DFT-PBEsol run on cubic NbSe (Pm-3m) finished: lowest zone-centre optic mode frequency (negative when imaginary) = -102.6 cm⁻¹
PET-OMat-S (machine-learned potential) run on Y2MnNiO6 (P-6m2), 1 + 1 superlattice finished: isotropic shear modulus μ (Hill approximation) = 64.58 GPa, Young's modulus (Voigt–Reuss–Hill average) = 168.7 GPa, highest zone-center phonon frequency of the computed cell = 716.9 cm⁻¹, Hill-averaged Poisson ratio = 0.306, polycrystalline P-wave velocity = 6.753 km/s, transverse acoustic velocity vT in polycrystalline form = 3.569 km/s
WC run on tetragonal BaO2, at a pressure of 10 GPa finished: hole eff. mass (directional harmonic avg.) = 2.572 m_0
DFT-r2SCAN run on tetragonal K2AlF5 (P4/mmm) finished: crystallographic density Dx = 2.59 g cm⁻³, E_coh per atom = 4.73 eV/atom [experiment: K2AlF5 (K2AlF5-3, orthorhombic Pbcn): density = 2.97 g/cm³ (single crystal, 293 K, X-ray density, single-crystal X-ray diffraction)]
HSE06@PBE run on orthorhombic ordered SnS0.5Se0.5 (Pmc2_1), two-dimensional structure, layer count 4 finished: computed bandgap energy = 1.09 eV
DFT-PBEsol run on cubic SrHg2Tl (Fm-3m) finished: enthalpy of formation = -0.43 eV/atom
DFT (LDA) run on rhombohedral AgLaNCl (R3m) finished: cell volume per atom = 19.2 A^3/atom
PET-OMAD-S (machine-learned potential) run on rhombohedral NaScS2 (R-3m) finished: cell volume per atom = 19.7 A^3/atom